First-principles data

At the DFT (PBEsol) level, TaW3CN3 in P3m1, #156 shows a unit-cell volume of 96.87 Å³, a number of formula units Z of 1 and a volume per atom of 12.11 Å³. According to PET-OMAD-S (machine-learned potential), Nb3ZnIn2 in P4/mmm has a unit-cell volume of 106.8 Å³ and a number of formula units Z of 1. At the DFT (PBEsol) level, Ta2NbC3 in Immm, #71 shows a unit-cell volume of 131.8 Å³ and a number of formula units Z of 2. According to r2SCAN meta-GGA, Cs3KO2 in R-3m, #166 has a unit-cell volume (hexagonal axes) of 1196 Å³, a number of formula units Z of 6 and a volume per atom of 33.22 Å³. At the r2SCAN meta-GGA level, body-centered cubic Li shows a unit-cell volume of 42.20 Å³, a number of atoms in the cell of 2 and a volume per atom of 21.10 Å³. At the DFT (PBEsol) level, SrAs2O6 in P-31m, #162 shows a unit-cell volume of 113.1 Å³ and a number of formula units Z of 1. At the r2SCAN meta-GGA level, β-BeO shows a unit-cell volume of 57.12 Å³ and a number of formula units Z of 4. At the r2SCAN meta-GGA level, LuPSe in Pnma, #62 shows a unit-cell volume (12 atoms) of 240.6 Å³.